DFT results

Ta2NbW3 [Cmmm] by PBEsol+DMFT => coefficient of the T-linear term in the electronic heat capacity 10.008 mJ/(mol K²)
Ni₇Zn₃(010) surface [C2/m], 3.6 Å thick film by PBEsol+DMFT => coefficient of the T-linear term in the electronic heat capacity 136.5 mJ/(mol K²)
Y3AlC [Pm-3m] by r2SCAN => hull distance 0.0 meV per atom, cohesion energy 5.25 eV atom⁻¹, D(EF) 0.09 per eV per atom, Sommerfeld parameter γ from the bare DOS at EF 1.10 mJ/(mol K²), density ρ 4.35 g/cm³
ordered ZnGa₂.₅Al₂.₅ [C2/m] by r2SCAN => hull distance 119 meV per atom, cohesion energy 2.81 eV atom⁻¹, D(EF) 0.35 per eV per atom, Sommerfeld parameter γ from the bare DOS at EF 4.98 mJ/(mol K²), density ρ 4.93 g/cm³
HfAlC2 [P4/mmm] by r2SCAN => wavenumber of the lowest-lying optical phonon at the Brillouin zone centre (negative if imaginary) 193.3 cm^-1, mean linear expansion coefficient α at 300 K 9.791 ppm/°C, basal-plane linear expansion coefficient α⊥ at 300 K 9.314 ppm/°C, linear thermal expansion coefficient parallel to the c axis at 300 K 10.74 ppm/°C, Gruneisen gamma at 300 K 2.135, constant-pressure heat capacity (Cp) at 300 K 81.76 J/(mol K)
Ag₃F₆Zn [P2₁/c] by r2SCAN => vib. entropy (50 K) 50 J/(mol K), vib. entropy (100 K) 127 J/(mol K), vib. entropy (200 K) 251 J/(mol K), vib. entropy (298 K) 338 J/(mol K), vib. entropy (600 K) 504 J/(mol K), vib. entropy (1000 K) 630 J/(mol K)
Ca₃Ge₂In₃Ni [P6̄2m] by PBEsol+DMFT => coefficient of the T-linear term in the electronic heat capacity 5.364 mJ/(mol K²)
RuV3S6 [P6322] by r2SCAN => hull distance 118 meV per atom, cohesion energy 4.81 eV atom⁻¹, D(EF) 0.23 per eV per atom, Sommerfeld parameter γ from the bare DOS at EF 5.5 mJ/(mol K²), density ρ 4.69 g/cm³
LaFe4Al [Cmmm] by r2SCAN => hull distance 120 meV per atom, cohesion energy 4.40 eV atom⁻¹, D(EF) 0.61 per eV per atom, Sommerfeld parameter γ from the bare DOS at EF 8.58 mJ/(mol K²), density ρ 6.58 g/cm³
LaMg₃Pd₂ [P6/mmm] by r2SCAN => hull distance 50 meV per atom, cohesion energy 3.43 eV atom⁻¹, D(EF) 0.50 per eV per atom, Sommerfeld parameter γ from the bare DOS at EF 7.14 mJ/(mol K²), density ρ 5.52 g/cm³
Co5Ge [P-3m1] by PBEsol+DMFT => coefficient of the T-linear term in the electronic heat capacity 184.38 mJ/(mol K²)
Pt₅Sc₄Y [P4/mmm] by r2SCAN => hull distance 29 meV per atom, cohesion energy 6.16 eV atom⁻¹, D(EF) 0.45 per eV per atom, Sommerfeld parameter γ from the bare DOS at EF 10.6 mJ/(mol K²), density ρ 11.26 g/cm³, formation enthalpy with spin-orbit coupling -1.275 eV atom⁻¹
AgAl₂InSc₄ [R3̄m] by r2SCAN => hull distance 37 meV per atom, cohesion energy 3.99 eV atom⁻¹, D(EF) 0.74 per eV per atom, Sommerfeld parameter γ from the bare DOS at EF 13.92 mJ/(mol K²), density ρ 4.65 g/cm³
Ca₂CuO₄Zn [Cmmm] by PBEsol+DMFT => coefficient of the T-linear term in the electronic heat capacity 1.760 mJ/(mol K²)
Ge₃Sr [I4/mmm] by r2SCAN => hull distance 144 meV per atom, cohesion energy 3.64 eV atom⁻¹, D(EF) 0.38 per eV per atom, Sommerfeld parameter γ from the bare DOS at EF 3.64 mJ/(mol K²), density ρ 5.57 g/cm³
RuSi₃Zr₃ [C2/m] by PBEsol+DMFT => coefficient of the T-linear term in the electronic heat capacity 7.161 mJ/(mol K²)
chalcopyrite lithium indium ditelluride (LiInTe2) [I4̄2d] by a learned potential, harmonic, at constant volume, without any electrons' part, on a structure that the potential relaxed and DFT didn't => harmonic phonon heat capacity at 298 K calculated with a machine-learned potential 93.2 J/(mol K)
CoCuRhTi [Pmmm] by PBEsol+DMFT => coefficient of the T-linear term in the electronic heat capacity 23.152 mJ/(mol K²)
B2 ruthenium monoaluminide (RuAl) [Pm3̄m] by PBEsol+DMFT => coefficient of the T-linear term in the electronic heat capacity 4.574 mJ/(mol K²)
Fe₆₅P₁₉B₁₆ metallic glass by r2SCAN (remark: a learned potential made the glass) => vibrational contribution to the entropy at 300 K 2.98 k_B per atom, vibrational zero-point energy 50.0 meV per atom
Hf₂KN₃ [I4/mmm] by r2SCAN, harmonic, at constant volume => lattice specific heat at 298 K in the harmonic approximation (r2SCAN) 118.2 J/(mol K)
Ga₂MnNb₆ [P6̄2m] by r2SCAN => hull distance 68 meV per atom, cohesion energy 5.47 eV atom⁻¹, D(EF) 0.73 per eV per atom, Sommerfeld parameter γ from the bare DOS at EF 15.57 mJ/(mol K²), density ρ 8.28 g/cm³
4H-carborundum (SiC), at a pressure of 7.5 GPa by PET-OMAD-S (machine-learned potential) => wavenumber of the lowest-lying optical phonon at the Brillouin zone centre (negative if imaginary) 184.0 cm^-1, mean linear expansion coefficient α at 300 K 1.774 ppm/°C, basal-plane linear expansion coefficient α⊥ at 300 K 1.418 ppm/°C, linear thermal expansion coefficient parallel to the c axis at 300 K 2.488 ppm/°C, Gruneisen gamma at 300 K 0.588, constant-pressure heat capacity (Cp) at 300 K 26.54 J/(mol K); vs observed: SiC (4H, P63mc) at ambient pressure: linear thermal expansion coefficient 4 10⁻⁶/K, linear thermal expansion coefficient 4.2 10⁻⁶/K (in the basal plane), linear thermal expansion coefficient 4.68 10⁻⁶/K (along c), heat capacity 28 J/(mol K); SiC (phase not stated) at ambient pressure: Grüneisen parameter 0.76 (high-temperature value, thermal expansion)
Al₂Sc₃Zr [P4/mmm] by r2SCAN => hull distance 64 meV per atom, cohesion energy 4.48 eV atom⁻¹, D(EF) 0.66 per eV per atom, Sommerfeld parameter γ from the bare DOS at EF 9.24 mJ/(mol K²), density ρ 3.72 g/cm³